First-principles data

At the r²SCAN level, Ba₃SrNb₂O₉ in P6₃/m shows a depth of the self-trapped electron's level of 1.92 eV, an electron self-trapping energy of 0.80 eV and a self-trapping energy of an electron on a metal or metalloid of 0.80 eV.